DFT results

Co2PdAl4 [I4/mmm], double counting: fixed, kelvin: 600 / r2SCAN+DMFT at 600 K with a fixed double counting / magnetic-ion contribution to the states at the poorer edge of the DMFT gap (0 if there is no gap or a wide band sets it): 0.00 %